When O10Sn2Ti3 (Cmm2) is calculated with DFT (r2SCAN), the calculated band gap of the nonpolar reference structure is 1.52 eV.